Simulation summary

At the r2SCAN meta-GGA level, CaRh3ZnGa (P-6m2) shows an interband imaginary permittivity ε″ at 0.5 eV of 51, an interband imaginary permittivity ε″ at 0.75 eV of 70, an interband imaginary permittivity ε″ at 1 eV of 62, an interband imaginary permittivity ε″ at 1.25 eV of 36, an interband imaginary permittivity ε″ at 1.5 eV of 28 and an interband imaginary permittivity ε″ at 2 eV of 14.

According to r2SCAN+U, triclinic Mn3OF6 (P1) has an E_above_hull of 76 meV/atom and a calculated density of 4.02 g cm⁻³.

At the r2SCAN meta-GGA level, tetragonal Zr2CoPt3Si4 (P-4m2) shows a maximum integrated spin magnetization within an atomic sphere of 0.94 μB.

At the LDA+U level, trigonal SrMn2F6 (P-31m) shows a largest on-site spin moment of 4.648 μB.

At the r2SCAN meta-GGA level, Ru3IrO8 (Immm) shows a mean atomic volume of 10 A^3/atom.

According to r2SCAN meta-GGA, monoclinic FePt3Al (C2/c) has a d ln M/d ln V of 0.35 and a K of 215 GPa.

At the r2SCAN meta-GGA level, orthorhombic BiZn2O2(PO4) (Pnma) shows an electric field gradient V_zz at Bi of -45.4 ×10²¹ V/m², a η_Q(Bi) of 0.24, a magnitude of C_Q(Bi) of 463 MHz, a highest nuclear quadrupole resonance frequency of bismuth of 76.8 MHz, an electric field gradient V_zz at P of -0.74 ×10²¹ V/m² and a η_Q(P) of 0.60.

According to r2SCAN meta-GGA, orthorhombic Y3Au4Al2 (Amm2) has a DOS at the Fermi level (SOC included) of 0.63 per eV per atom.

According to SevenNet-0 (machine-learned potential), monoclinic Na2BiInSe4 (P2/m) has a lowest Γ-point phonon frequency excluding acoustic modes (imaginary reported as negative) of 44.28 1/cm.

At the r2SCAN meta-GGA level, cubic CaIr4As12 (Im-3) shows a real part ε_1 of the complex permittivity for 633 nm light of 23 and an imaginary permittivity ε″ at 633 nm of 5.0.

At the r2SCAN+rVV10 level, Fm-3m Al(100) on Fd-3m Ge(100) shows a shortest distance across the interface of 2.62 Å and an interface dipole Δ of -0.229 eV.

At the r2SCAN meta-GGA level, ferroelectric lithium metatantalate shows an average total dielectric constant (electronic + ionic) of 35.8, a mean polar optical phonon energy of 83 meV and an average phonon energy of 47 meV. In the lab, it shows a static permittivity of 41.

According to r2SCAN+rVV10 with HSE06 band edges, the Rh (111)–Ga2O3 (11−20) (corundum structure) interface has a barrier height Φ_Bn of 1.30 eV.

At the r2SCAN + spin-orbit coupling level, free holes in tetragonal CuGaSnSe4 (I-4) (remark: The undoped crystal's own electrons and holes change the coefficient by 10 μV/K or more up to 10¹⁹ per cm³ at 900 K, and the second set's often at heavier doping and lower temperature too. Those values hang on the gap, and on giving electrons and holes the same relaxation time. r2SCAN usually makes a gap too narrow. HSE06 gives these bands a gap of 1.31 eV) shows a peak thermoelectric power factor per relaxation time at 300 K of 15 ×10¹⁰ W/(m K² s), a peak thermoelectric power factor per relaxation time at 600 K of 45 ×10¹⁰ W/(m K² s) and a peak thermoelectric power factor per relaxation time at 900 K of 66 ×10¹⁰ W/(m K² s).

At the HSE06 hybrid DFT level, Au3SbSe4 (I-42m) shows a DOS within ~0.4 eV of E_F of 0.126 states/eV per atom and a highest phonon frequency at q = 0 for the cell used in the calculation of 217.2 1/cm.

According to r2SCAN meta-GGA, Ti2Pd5Cu (I4/mmm) has a plasma frequency of 2.86 eV, an RMS Fermi velocity of 2.68 ×10⁵ m/s, a λ × ρ_0 of 18.3 ×10⁻¹⁶ Ω m², a minimum plasma energy ħω_p of 2.71 eV, a largest principal value of ω_p of 3.13 eV and a ρλ along the most favorable axis of 15.1 ×10⁻¹⁶ Ω m².

At the HSE06 hybrid DFT level, C on O's site in B6O (R-3m) (remark: further charges may be stable) shows a (0/−1) thermodynamic transition level above the valence band edge of 2.13 eV and a (0/−1) thermodynamic transition level below the conduction band edge of 0.68 eV.

At the r2SCAN meta-GGA level, rhombohedral Fe2Co2Ge (R-3m) shows a B_0 of 184 GPa.

According to r2SCAN meta-GGA, orthorhombic Ca2Pt4Al3 (Cmce) has an elastic constant C11 of 201 GPa, an elastic constant C12 of 71.8 GPa, an elastic constant C13 of 105 GPa, an elastic constant C22 of 178 GPa, an elastic constant C23 of 104 GPa and an elastic constant C33 of 189 GPa.

According to r2SCAN meta-GGA, orthorhombic V2Rh3Ir3 (Pmmm) has a shortest Rh–Ir bond length of 2.67 Å, a Rh–Rh nearest-neighbor distance of 2.67 Å and a shortest V–Ir bond length of 2.67 Å.

At the HSE06 hybrid DFT level, SrAmHfTiO6 (F-43m) shows a highest Am on-site moment magnitude within atom-centered spheres of 6.52 μB.

At the rVV10 level, monoclinic Ca2Ge4AsP3 (Pm) shows a mean atomic volume of 22 A^3/atom.

According to r2SCAN meta-GGA, triclinic Zn7Be8RuS16 (P1) has a mean atomic volume of 17 A^3/atom.

At the r2SCAN meta-GGA level, orthorhombic Y2ScAl2 (Immm) shows a formation enthalpy of -0.4 eV/atom.

According to r2SCAN+rVV10, triclinic C8H9BrF3NO (P1) has a per-atom electron population of the occupied C(2p) states of 2.6, a band center ε_2p − E_VBM of occupied C states of -4.83 eV, a per-atom electron population of the occupied H(1s) states of 0.7, a band center ε_1s − E_VBM of occupied H states of -4.94 eV, a per-atom electron population of the occupied O(2p) states of 4.7 and a band center ε_2p − E_VBM of occupied O states of -3.16 eV.

At the r2SCAN+rVV10 with HSE06 band edges level, the point defect Li_Sn in β-tin(II) sulfide (remark: By its imaginary polar vibration the perfect crystal would distort at 0 K, and these numbers are for the undistorted form) shows a (0/−1) thermodynamic transition level below the conduction band edge of 0.56 eV.

At the r2SCAN meta-GGA level, MoSb2O6 (P-1) shows an elastic constant C44 of 30.9 GPa, an elastic constant C55 of 31.1 GPa, an elastic constant C66 of 38.6 GPa, an elastic constant C14 of -0.8 GPa, an elastic constant C15 of 5.2 GPa and an elastic constant C16 of 10.7 GPa.

According to r2SCAN+rVV10, melt-quenched amorphous Hf0.4Ta0.35Si0.25O2.17 (remark: a learned potential made the glass) has a vibrational specific heat (harmonic, T = 100 K) of 0.132 J/(g K), a vibrational specific heat (harmonic, T = 150 K) of 0.196 J/(g K), a vibrational specific heat (harmonic, T = 200 K) of 0.247 J/(g K), a vibrational specific heat (harmonic, T = 250 K) of 0.287 J/(g K), a vibrational specific heat (harmonic, T = 300 K) of 0.317 J/(g K) and a vibrational specific heat (harmonic, T = 400 K) of 0.360 J/(g K).

According to TASK, tetragonal CaTiO3 (I4/mcm) has a theoretical difference between the minimum direct gap and the fundamental gap with the TASK functional of 0.00 eV.

According to r2SCAN + spin-orbit coupling, electron carriers in hexagonal Bi3(TeO6)(BO3) (P63) has a peak thermoelectric power factor per relaxation time at 300 K of 6.6 ×10¹⁰ W/(m K² s), a peak thermoelectric power factor per relaxation time at 600 K of 14 ×10¹⁰ W/(m K² s) and a peak thermoelectric power factor per relaxation time at 900 K of 18 ×10¹⁰ W/(m K² s).

According to r2SCAN meta-GGA, rhombohedral Sr3MgPtO6 (R-3c) (T = 600 K) has a κ_ph of 2.8 W/(m·K), a κ_L (isotopically pure) of 2.8 W/(m·K), a lattice thermal conductivity of a polycrystal with 100 nm grains of 2.4 W/(m·K), a phonon thermal diffusivity of 0.96 mm²/s, a constant-volume volumetric heat capacity ρc_v of 2.89 MJ/(m³ K) and a heat-capacity-weighted mean anharmonic linewidth relative to frequency (%) of 4.5.

At the r2SCAN+U level, TiVO4 (C2/m) (at 300 K) shows a 50% thermal conductivity accumulation frequency of 76 1/cm and a 90% thermal conductivity accumulation frequency of 297 1/cm.